formula, space group, case, functional, remark, result
C4H12N12Na2O6, C2/m, holes, HSE06 + SOC, -, Seebeck coefficient at 900 K (doping 1e+18 per cm³) 770 μV/K; Seebeck coefficient at 900 K (doping 1e+19 per cm³) 571 μV/K; Seebeck coefficient at 900 K (doping 1e+20 per cm³) 373 μV/K; Seebeck coefficient at 900 K (doping 1e+21 per cm³) 172 μV/K
Cu2CdSiSe3S, Cm, mobile holes (h⁺), r²SCAN + SOC, "The undoped crystal's own electrons and holes change the coefficient by 10 μV/K or more up to 10¹⁸ per cm³ at 900 K, and the second set's often at heavier doping and lower temperature too. Those values hang on the gap, and on giving electrons and holes the same relaxation time. r2SCAN usually makes a gap too narrow. HSE06 gives these bands a gap of 1.64 eV", Seebeck coefficient at 900 K (doping 1e+18 per cm³) 478 μV/K; Seebeck coefficient at 900 K (doping 1e+19 per cm³) 578 μV/K; Seebeck coefficient at 900 K (doping 1e+20 per cm³) 386 μV/K; Seebeck coefficient at 900 K (doping 1e+21 per cm³) 202 μV/K
RuAsP, Pmn21, holes, HSE06 + SOC, -, Seebeck coefficient at 900 K (doping 1e+18 per cm³) 624 μV/K; Seebeck coefficient at 900 K (doping 1e+19 per cm³) 498 μV/K; Seebeck coefficient at 900 K (doping 1e+20 per cm³) 310 μV/K; Seebeck coefficient at 900 K (doping 1e+21 per cm³) 160 μV/K
cotunnite-type CaF2, -, mobile holes (h⁺), r²SCAN + SOC, "The holes are so heavy that they may hop rather than move in bands, which the calculation assumes", Seebeck coefficient at 900 K (doping 1e+18 per cm³) 920 μV/K; Seebeck coefficient at 900 K (doping 1e+19 per cm³) 722 μV/K; Seebeck coefficient at 900 K (doping 1e+20 per cm³) 524 μV/K; Seebeck coefficient at 900 K (doping 1e+21 per cm³) 326 μV/K
Ba4BiInO8, Cmmm, mobile holes (h⁺), r²SCAN + SOC, -, Seebeck coefficient at 900 K (doping 1e+18 per cm³) 800 μV/K; Seebeck coefficient at 900 K (doping 1e+19 per cm³) 602 μV/K; Seebeck coefficient at 900 K (doping 1e+20 per cm³) 404 μV/K; Seebeck coefficient at 900 K (doping 1e+21 per cm³) 212 μV/K
Mg2AuAlSe4, I-42m, mobile holes (h⁺), r²SCAN + SOC, -, Seebeck coefficient at 900 K (doping 1e+18 per cm³) 833 μV/K; Seebeck coefficient at 900 K (doping 1e+19 per cm³) 635 μV/K; Seebeck coefficient at 900 K (doping 1e+20 per cm³) 437 μV/K; Seebeck coefficient at 900 K (doping 1e+21 per cm³) 241 μV/K
Ag4HgGe2S7, Cc, conduction electrons, HSE06 + SOC, -, Seebeck coefficient at 900 K (doping 1e+18 per cm³) -433 μV/K; Seebeck coefficient at 900 K (doping 1e+19 per cm³) -242 μV/K; Seebeck coefficient at 900 K (doping 1e+20 per cm³) -89 μV/K
N2O4, P-1, electrons, HSE06 + SOC, -, Seebeck coefficient at 900 K (doping 1e+18 per cm³) -796 μV/K; Seebeck coefficient at 900 K (doping 1e+19 per cm³) -598 μV/K; Seebeck coefficient at 900 K (doping 1e+20 per cm³) -400 μV/K; Seebeck coefficient at 900 K (doping 1e+21 per cm³) -205 μV/K
ordered Mg0.5Zn0.5Se, I-42d, mobile holes (h⁺), r²SCAN + SOC, -, Seebeck coefficient at 900 K (doping 1e+18 per cm³) 717 μV/K; Seebeck coefficient at 900 K (doping 1e+19 per cm³) 519 μV/K; Seebeck coefficient at 900 K (doping 1e+20 per cm³) 325 μV/K; Seebeck coefficient at 900 K (doping 1e+21 per cm³) 154 μV/K
PbTa2V2O11, R-3m, conduction electrons, r²SCAN + SOC, -, Seebeck coefficient at 900 K (doping 1e+18 per cm³) -730 μV/K; Seebeck coefficient at 900 K (doping 1e+19 per cm³) -532 μV/K; Seebeck coefficient at 900 K (doping 1e+20 per cm³) -338 μV/K; Seebeck coefficient at 900 K (doping 1e+21 per cm³) -165 μV/K
ScNbS4, C2/m, mobile holes (h⁺), HSE06 + SOC, -, Seebeck coefficient at 900 K (doping 1e+18 per cm³) -28 μV/K; Seebeck coefficient at 900 K (doping 1e+19 per cm³) 53 μV/K; Seebeck coefficient at 900 K (doping 1e+20 per cm³) 257 μV/K; Seebeck coefficient at 900 K (doping 1e+21 per cm³) 122 μV/K
Ba2ZnO3, C2/c, conduction electrons, HSE06 + SOC, -, Seebeck coefficient at 900 K (doping 1e+18 per cm³) -533 μV/K; Seebeck coefficient at 900 K (doping 1e+19 per cm³) -338 μV/K; Seebeck coefficient at 900 K (doping 1e+20 per cm³) -172 μV/K; Seebeck coefficient at 900 K (doping 1e+21 per cm³) -88 μV/K
cubic perovskite RbCaH3, -, conduction electrons, HSE06 + SOC, -, Seebeck coefficient at 900 K (doping 1e+18 per cm³) -642 μV/K; Seebeck coefficient at 900 K (doping 1e+19 per cm³) -444 μV/K; Seebeck coefficient at 900 K (doping 1e+20 per cm³) -251 μV/K; Seebeck coefficient at 900 K (doping 1e+21 per cm³) -92 μV/K
Li2CdSiO4, Pmn21, mobile holes (h⁺), r²SCAN + SOC, -, Seebeck coefficient at 900 K (doping 1e+18 per cm³) 848 μV/K; Seebeck coefficient at 900 K (doping 1e+19 per cm³) 650 μV/K; Seebeck coefficient at 900 K (doping 1e+20 per cm³) 452 μV/K; Seebeck coefficient at 900 K (doping 1e+21 per cm³) 254 μV/K
Sr2Ca3Sb4, P21/c, conduction electrons, HSE06 + SOC, -, Seebeck coefficient at 900 K (doping 1e+18 per cm³) -125 μV/K; Seebeck coefficient at 900 K (doping 1e+19 per cm³) -206 μV/K; Seebeck coefficient at 900 K (doping 1e+20 per cm³) -326 μV/K; Seebeck coefficient at 900 K (doping 1e+21 per cm³) -142 μV/K
Rb2CuCl3, Pnma, electrons, HSE06 + SOC, -, Seebeck coefficient at 900 K (doping 1e+18 per cm³) -528 μV/K; Seebeck coefficient at 900 K (doping 1e+19 per cm³) -332 μV/K; Seebeck coefficient at 900 K (doping 1e+20 per cm³) -151 μV/K